DFT results

ordered Hg0.5Cd0.5 (R-3m) by r²SCAN => cell volume V (hexagonal axes) 140.6 Å³, number of atoms in the cell 6, volume per atom 23.43 Å³
Ce2Fe3Ni (R-3m) by r²SCAN+rVV10 => cell volume V (hexagonal axes, Z = 3) 283.5 Å³
ZrW2N3 (Immm) by GGA-PBEsol => cell volume V 127.1 Å³, number of formula units Z 2, volume per atom 10.59 Å³
CuIn2AsSe2 (I-4m2) by MACE-MPA-0 (machine-learned potential) => cell volume V (Z = 2) 322.3 Å³, volume per atom 26.86 Å³
In2AlAs3 (P-3m1) by PET-OMAD-S (machine-learned potential) => cell volume V (Z = 1) 126.3 Å³
Si2CGe (P3m1) by GGA-PBEsol => cell volume V 180.7 Å³, number of atoms in the cell 12, volume per atom 15.06 Å³
Sc2Se (I4/mmm) by HSE => cell volume V (Z = 4) 231.9 Å³, volume per atom 19.33 Å³
RbCdInBi2 (P21/m) by r²SCAN+rVV10 => cell volume V (Z = 2) 360.0 Å³
BaGe2 (P4332) by PET-OMAD-S (machine-learned potential) => cell volume V (12 atoms) 325.9 Å³
InSb3SeTe5 (Pm) by r²SCAN+D4+SOC => cell volume V (Z = 1) 319.4 Å³
BaCaSn2O6 (I-42m) by MACE-MPA-0+D3(BJ) (machine-learned potential) => cell volume V 271.0 Å³, number of formula units Z 2
BaMgCu (P4/nmm) by GGA-PBEsol => cell volume V 169.8 Å³, number of atoms in the cell 6
Y3Pt (Pnma) by r²SCAN => cell volume V 448.6 Å³, number of atoms in the cell 16
Ba3Cu2Si4 (C2/m) by GGA-PBEsol => cell volume V 437.2 Å³, number of formula units Z 2
MgCd3S2Se2 (R3m) by r²SCAN => cell volume V (hexagonal axes) 634.3 Å³, number of formula units Z 3, volume per atom 26.43 Å³
alpha-mercuric sulfide by r²SCAN+D4 => cell volume V 146.3 Å³, number of formula units Z 3
Pb5ZnS4Se2 (C2/m) by GGA-PBE => cell volume V (Z = 2) 660.0 Å³
ZnTi2Mo (P4/mmm) by PET-OMat-S (machine-learned potential) => cell volume V (Z = 1) 63.68 Å³
YPt2Tl (P63/mmc) by r²SCAN => cell volume V (Z = 2) 165.8 Å³, volume per atom 20.72 Å³
Mn4ZnGaC2 (P-6m2) by BEEF-vdW => cell volume V 90.75 Å³, number of atoms in the cell 8
A15 Ti3Ir by GGA-PBEsol => cell volume V 121.7 Å³, number of formula units Z 2
Sc4CoZn3 (Im-3m) by r²SCAN => cell volume V (16 atoms) 285.9 Å³
FeNi5Ga2 (I4/mmm) by GGA-PBEsol => cell volume V 179.5 Å³, number of atoms in the cell 16
CaCuSn2 (Cmcm) by r²SCAN => cell volume V 369.9 Å³, number of atoms in the cell 16
Zn2BeTe3 (Imm2) by HSE => cell volume V (12 atoms) 319.3 Å³, volume per atom 26.61 Å³
PtPd3GeSi3 (Pm) by GGA-PBEsol => cell volume V 119.7 Å³, number of atoms in the cell 8
BaPt2 (P6/mmm) by r²SCAN+rVV10 => cell volume V (Z = 1) 76.23 Å³
AgCuAl (I4mm) by MACE-MPA-0 (machine-learned potential) => cell volume V (Z = 2) 88.35 Å³
L10 CrPt (P4/mmm) by r²SCAN => cell volume V (2 atoms) 28.58 Å³
Ca2PdAuAl4 (Amm2) by r²SCAN => cell volume V (16 atoms) 321.6 Å³
Bi3SbS4Te2 (Pm) by r²SCAN+D3(BJ) => cell volume V 284.5 Å³, number of atoms in the cell 10, volume per atom 28.45 Å³
LaAlO3 (lanthanum aluminum oxide) (Imma) by PET-OMat-S (machine-learned potential) => cell volume V 222.8 Å³, number of atoms in the cell 20, volume per atom 11.14 Å³